r²SCAN gives scandium iridium germanide (Sc4Ir7Ge6) (space group Im-3m, #229) an ε2 at 0.5 eV excluding the intraband (Drude) term of 8.4, an ε2 at 0.75 eV excluding the intraband (Drude) term of 7.5, an ε2 at 1 eV excluding the intraband (Drude) term of 6.4, an ε2 at 1.25 eV excluding the intraband (Drude) term of 15, an ε2 at 1.5 eV excluding the intraband (Drude) term of 13 and an ε2 at 2 eV excluding the intraband (Drude) term of 16.
r²SCAN shifted to the HSE06 gap predicts that La3TaO7 (space group Cmmm) has a refractive index in the long-wavelength limit of 2.03, a high-frequency dielectric constant of 4.12, a 589 nm refractive index of 2.07, a double refraction at long wavelengths of 0.028, a birefringence Δn at 589 nm of 0.030 and an Abbe number of 36.
r²SCAN+rVV10 gives Ba2InBi3 (space group Pnma) a Ba 5d PDOS at EF (states/eV/Ba atom) of 0.17, an In 5s PDOS at EF (states/eV/In atom) of 0.078, an In 5p PDOS at EF (states/eV/In atom) of 0.18, a Bi 6s PDOS at EF (states/eV/Bi atom) of 0.020 and a Bi 6p PDOS at EF (states/eV/Bi atom) of 0.30.
r²SCAN+rVV10 predicts that C8H8Cl2CoN4 (space group I4122, #98) has an abs(CQ) for N of 3.48 MHz, a maximum nitrogen nuclear quadrupole resonance (NQR) frequency of 2.81 MHz, an EFG tensor eigenvalue Vzz for Cl of 6.84 ×10²¹ V/m², a η of the EFG at Cl of 0.31, an abs(CQ) for Cl of 13.5 MHz and a maximum chlorine nuclear quadrupole resonance (NQR) frequency of 6.87 MHz.
r²SCAN+U predicts that TlZnMoF6 (space group Imma) has an electron effective mass along the b axis of 0.78 m_0, an electron effective mass along the a axis of 3.2 m_0 and an electron effective mass me* along the c direction of 6.0 m_0.
r²SCAN with spin–orbit coupling predicts that p-type transport in tungsten nickel boride (W2NiB2) (space group Immm, #71) (remark: The undoped crystal's own electrons and holes change the coefficient by 10 μV/K or more up to 10²¹ per cm³ at 300 K, up to 10²¹ at 600 K and up to 10²¹ at 900 K, and the second set's often at heavier doping and lower temperature too. Those values hang on the overlap, and on giving electrons and holes the same relaxation time. r2SCAN can close a real gap. HSE06 gives these bands no gap) has a Seebeck coefficient at 600 K and a carrier concentration of 1e+18 cm⁻³ of 14 uV/K, a Seebeck coefficient at 600 K and a carrier concentration of 1e+19 cm⁻³ of 14 uV/K, a Seebeck coefficient at 600 K and a carrier concentration of 1e+20 cm⁻³ of 15 uV/K and a Seebeck coefficient at 600 K and a carrier concentration of 1e+21 cm⁻³ of 30 uV/K.
r²SCAN gives Rb2AcYTe3S (space group Pm) an effective mass of electrons of 0.54 m_0.
r²SCAN+U gives calcium nickel oxide (CaNi7O12) (space group Im-3, #204) (remark: has imaginary modes; may be too low, without LO-TO splitting) a highest lattice vibrational frequency of 660 1/cm.
r²SCAN+rVV10 with HSE06 band edges gives Sr3V2O8(0001) with a DyH2(111) overlayer (remark: this method failed a lab check: a barrier's change between two metals on one substrate; 4f levels left out) a Schottky barrier height for electrons of 0.52 eV and a Schottky barrier height for holes of 4.71 eV.
r²SCAN+D4 gives the (20-1) surface plane of VTe2I2 (space group C2/m, #12) (remark: perhaps lowered by a distortion) a surface energy of 0.2 J m⁻².
r²SCAN gives a single gallium impurity atom in tau-Co21Al2B6 a solution energy of Ga relative to its pure element of -0.38 eV, an enthalpy of solution of Ga at saturation of 0.01 eV and a misfit volume of Ga of 1.6 Å^3.
r²SCAN+rVV10 predicts that the (100) surface plane of barium calcium bismuth oxide (Ba2Ca2Bi2O) (space group I4/mmm, #139) (Ba2Ca2Bi2O termination above Ba2Ca2Bi2O, from the bulk band edges) has a valence band maximum below the vacuum level of 3.5 eV.